Formula & Space group & Functional & Remark & Total spin moment [μB per formula unit] \\
\hline
Ca$_{2}$IrNi & #160 & rVV10 & - & 0.17 \\
Zr$_{2}$GeN$_{4}$ & #55 & DFT (r2SCAN) & - & 0.00 \\
Cs2RuCl6 & Fm-3m & DFT (PBEsol) & other calculations of this phase find no net moment & 2.00 \\
LaFeO$_{3}$ & #74 & DFT (PBEsol) & other calculations of this phase find no net moment & 2.88 \\
ThZr6Ni7In3PbBi3 & R3 & r²SCAN+rVV10 & - & 0.00 \\
NaAlH4 & I41/a & r²SCAN+rVV10 & - & 0.00 \\
CdAlSbSe & #160 & r²SCANh & - & 0.00 \\
Mg$_{2}$GdCu & #139 & DFT (PBEsol) & - & 0.00 \\
WCrCN & #119 & DFT (r2SCAN) & another spin order may be lower & 2.47 \\
Zr$_{2}$GeAsTe$_{2}$ & #115 & optB86b-vdW & - & 0.00 \\
HgMnF6 & R-3 & r²SCAN+U & - & 3.00 \\
V$_{3}$(P$_{2}$O$_{7}$)$_{2}$ & #2 & r²SCAN+U+rVV10 & - & 0.00 \\
M'-LuTaO$_{4}$ & - & DFT (r2SCAN) & - & 0.00 \\
tetragonal DyNi2P2 & I4/mmm & rev-vdW-DF2+U+SOC & other calculations of this phase find no net moment & 4.92 \\
KPd$_{5}$As$_{3}$ & #63 & DFT (r2SCAN) & - & 0.00 \\
Ge$_{2}$SeS & #160 & rev-vdW-DF2 & - & 0.00 \\